Computed values

We ran PBEsol on ZrTaGa (space group Imma) and found that its volume of the unit cell (12 atoms) is 219.9 Å³.
When Ba2GdAmO6 (space group Fm-3m) is calculated with r²SCAN, the unit cell volume is 665.6 Å³ and the number of formula units Z is 4.
We ran PBE on TaSi3Ge4 (space group Amm2) and found that its cell volume V is 371.4 Å³, its number of atoms in the cell is 16 and its volume per atom is 23.21 Å³.
When Cd2TiSe2S2 (space group Fmm2) is calculated with HISS, the conventional cell volume is 767.6 Å³ and the number of formula units Z is 4.
We ran r²SCAN on Ni2PtP (space group Cmcm) and found that its volume of the unit cell is 190.1 Å³ and its number of atoms in the cell is 16.
We ran r²SCAN on HfZr2NiPd3As4 (space group Pm) and found that its volume of the unit cell is 194.6 Å³, its number of atoms in the cell is 11 and its volume per atom is 17.69 Å³.
When Mn4WIn3 (space group P4/mmm) is calculated with PBEsol, the conventional cell volume (Z = 1) is 122.4 Å³ and the volume per atom is 15.30 Å³.
We ran PBEsol on ScInAl2S6 (space group R3) and found that its unit cell volume (hexagonal axes) is 573.4 Å³, its number of formula units Z is 3 and its volume per atom is 19.11 Å³.